r²SCAN+rVV10 predicts that Ag(100)/MgF2(100) (remark: this method failed a lab check: work of separation) has a separation work of 0.348 J/m².